Q: What does DFT-PBEsol give for LiAuS<sub>2</sub> (C2/m)?
A: The volume of the conventional unit cell is 151.8 Å³ and the number of formula units Z is 2.

Task: estimate the r2SCAN+D3(BJ)-ATM result for Ba<sub>2</sub>GaNbO<sub>6</sub> (P4/mmm).
Answer: volume of the conventional unit cell (10 atoms) 131.9 Å³

Task: estimate the DFT-PBEsol result for Ta<sub>3</sub>NbIr<sub>5</sub> (Imm2).
Answer: volume of the conventional unit cell (18 atoms) 280.2 Å³ and volume per atom 15.57 Å³

Task: estimate the DFT-r2SCAN result for CaLaAg (Pnma).
Answer: volume of the conventional unit cell 363.4 Å³ and number of formula units Z 4